r2SCAN+U gives MgMnTeO6 in P312, no. 149 (at T = 600 K) a cutoff frequency for 50% of the phonon heat transport of 102 1/cm and a cutoff frequency for 90% of the phonon heat transport of 228 1/cm.
r2SCAN predicts that Sr2LaRuO6 in P21/c (at 300 K) has a cutoff frequency for 50% of the phonon heat transport of 51 1/cm and a cutoff frequency for 90% of the phonon heat transport of 156 1/cm.
r2SCAN+rVV10 gives Cu2MoSe4 in P-42m (at 300 K) a cutoff frequency for 50% of the phonon heat transport of 41 1/cm and a cutoff frequency for 90% of the phonon heat transport of 89 1/cm.
r2SCAN+U gives SrMnIrO6 in P312 (at 300 K) a cutoff frequency for 50% of the phonon heat transport of 69 1/cm and a cutoff frequency for 90% of the phonon heat transport of 150 1/cm.